Calculated properties

face-centered cubic Au(100) grown on NaCl-type NaI(100); r2SCAN+rVV10 (remark: this method failed a lab check: work of separation); work of interfacial separation: 0.526 J m⁻²
R-3 Mo3Te4(11-20) on P-4m2 AlGaAs2(100) [zincblende (110)]; r2SCAN+rVV10 (remark: this method failed a lab check: work of separation); work of interfacial separation: 0.542 J m⁻²
cubic TlBr(100) grown on cubic BaSnO3(100); r2SCAN+rVV10; work of interfacial separation: 0.883 J m⁻²; shortest interatomic distance across the interface: 2.70 Å; interfacial dipole energy: -1.05 eV
cubic NaF(100) grown on monoclinic Sc2Si2O7(110); r2SCAN+rVV10; work of interfacial separation: 0.815 J m⁻²; shortest interatomic distance across the interface: 2.19 Å; interfacial dipole energy: -2.00 eV
cubic CoSi2(111) grown on cubic GeTe(111); r2SCAN+rVV10 (remark: this method failed a lab check: work of separation); work of interfacial separation: 0.86 J m⁻²
hexagonal AgCoO2(0001) grown on trigonal SrGeTeO6(0001); r2SCAN+rVV10; work of interfacial separation: 2.15 J m⁻²; shortest interatomic distance across the interface: 2.08 Å; interfacial dipole energy: 3.33 eV
cubic PbSe(110) grown on α-SrTa2O6(001); r2SCAN+rVV10; work of interfacial separation: 0.59 J m⁻²; shortest interatomic distance across the interface: 2.60 Å; interfacial dipole energy: 0.44 eV
tetragonal NbPd3(001) grown on tetragonal Nd2O2Te(102); r2SCAN+rVV10 (remark: this method failed a lab check: work of separation); work of interfacial separation: 1.89 J m⁻²